At the r2SCAN meta-GGA level, BaLaAl4 (P6/mmm) shows a volume of 28.6 Å³ per atom. According to DFT (PBEsol), HfWN2 (P-6m2) has a density of states within about 0.2 eV of the Fermi level of 0.167 states/eV per atom, a mean Fermi velocity of 2.764 10⁵ m/s, a shear modulus (Hill average) of 208.5 GPa, a Young's modulus (Hill average) of 513.7 GPa, an elastic constant C11 of 600.1 GPa and an elastic constant C12 of 191.0 GPa.